DFT results

r2SCAN predicts that Sc2RhIr [Fm-3m] has an ε2 at 0.5 eV excluding the intraband (Drude) term of 110, an ε2 at 0.75 eV excluding the intraband (Drude) term of 97, an ε2 at 1 eV excluding the intraband (Drude) term of 48, an ε2 at 1.25 eV excluding the intraband (Drude) term of 30, an ε2 at 1.5 eV excluding the intraband (Drude) term of 21 and an ε2 at 2 eV excluding the intraband (Drude) term of 9.4.
r2SCAN predicts that Hf10C9 [C2/c, no. 15] has a 11 component of the elastic stiffness tensor in Voigt notation of 452 GPa, a 12 component of the elastic stiffness tensor in Voigt notation of 108 GPa, a 13 component of the elastic stiffness tensor in Voigt notation of 109 GPa, a 22 component of the elastic stiffness tensor in Voigt notation of 458 GPa, a 23 component of the elastic stiffness tensor in Voigt notation of 104 GPa and a 33 component of the elastic stiffness tensor in Voigt notation of 459 GPa.
r2SCAN gives Fe2Co5 [R-3m, no. 166] (remark: metallic, and in good metals electrons carry most of the heat) a Pugh's ductility index (B/G) of 1.88, a longitudinal elastic wave velocity (vl) of 6.33 km/s, a transverse sound velocity of 3.53 km/s, a Debye-averaged speed of sound of 3.93 km/s, a ΘD of 523 K and a κ_min of 1.5 W/m·K.
PBEsol predicts that RhPdCuAl [F-43m] (+1% biaxial strain in the (111) plane) has a lowest optical-branch frequency at the BZ center (negative for an imaginary mode) of 169.6 cm^-1.
PBEsol+DMFT predicts that Fe2Si [P-3m1, no. 164] has a highest long-lived on-site d-electron moment in the paramagnetic (PM) phase of 2.298 μB and a largest equal-time local magnetic moment of any d shell of 2.571 μB.
r2SCAN gives MgAuAl4Ge2 [R-3m, no. 166] an electronic density of states N(EF) with SO coupling of 0.14 per eV per atom.
TASK gives KAuS2 [Cmcm, no. 63] a computed direct gap Eg,dir of 1.918 eV.
HSE06+BSE predicts that KMgBiF6 [P312] (at 3 GPa) has a binding energy Eb of the lowest-energy direct exciton of 1.905 eV, a lowest dipole-allowed exciton energy of 4.040 eV and a n(589 nm) with excitonic effects of 1.637.